{"compound": "CLYC (cesium lithium yttrium chloride)", "method": "r2SCAN+rVV10", "volume of the conventional unit cell (40 atoms) [Å³]": 1120, "volume per atom [Å³]": 28.01}
{"compound": "zinc blende beryllia", "method": "rSCAN", "volume of the conventional unit cell (8 atoms) [Å³]": 54.46}
{"compound": "Bi2 S1 Se2", "space_group": "Pnma, #62", "method": "r2SCAN+rVV10", "volume of the conventional unit cell (Z = 4) [Å³]": 540.8}
{"compound": "Be2 Ni1", "space_group": "P6_3/mmc, #194", "method": "DFT (r2SCAN)", "volume of the conventional unit cell (12 atoms) [Å³]": 99.12}
{"compound": "Au5 Sb3 Y4", "space_group": "Amm2, #38", "method": "DFT-PBE", "volume of the conventional unit cell [Å³]": 614.6, "number of formula units Z": 2}
{"compound": "C2H4N2Te2", "space_group": "P2_1/c, #14", "method": "HSE06+D3", "volume of the conventional unit cell (20 atoms) [Å³]": 330.1, "volume per atom [Å³]": 16.50}
{"compound": "O5 V1 W1", "space_group": "I4mm, #107", "method": "DFT-PBE", "volume of the conventional unit cell [Å³]": 236.0, "number of atoms in the cell": 14}
{"compound": "Au1 Cl3 Cs1", "space_group": "C2/m, #12", "method": "r2SCAN+rVV10", "volume of the conventional unit cell (Z = 4) [Å³]": 607.6}
{"compound": "fcc titanium", "method": "revPBE", "volume of the conventional unit cell (4 atoms) [Å³]": 71.27}
{"compound": "Cu7 V1", "space_group": "Fm-3m, #225", "method": "DFT-PBEsol", "volume of the conventional unit cell [Å³]": 377.5, "number of formula units Z": 4}
{"compound": "IrRuNi6Ge2Si6", "space_group": "R3", "method": "SevenNet-l3i5 (machine-learned potential)", "volume of the conventional unit cell (hexagonal axes, 48 atoms) [Å³]": 599.5, "volume per atom [Å³]": 12.49}
{"compound": "Al1 N2 P1", "space_group": "R3m, #160", "method": "MACE-MPA-0 (machine-learned potential)", "volume of the conventional unit cell (hexagonal axes, Z = 3) [Å³]": 129.4, "volume per atom [Å³]": 10.78}